{"compound": "Sr2Cu2SeSF2", "space_group": "P4mm", "method": "r2SCAN", "bulk over shear modulus": 2.07, "longitudinal sound speed [km/s]": 4.63, "transverse sound speed [km/s]": 2.51, "mean sound speed [km/s]": 2.80, "Debye temperature [K]": 322, "minimum lattice thermal conductivity [W/(m K)]": 0.80}